Computed values

Formula; Symmetry; Functional; Result
LiBiSe₂; #156; HSEsol; "unit cell volume 102.7 Å³; number of formula units Z 1"
Pb2O3; P21/c; MACE-MPA-0 (machine-learned potential); unit cell volume (Z = 4) 327.9 Å³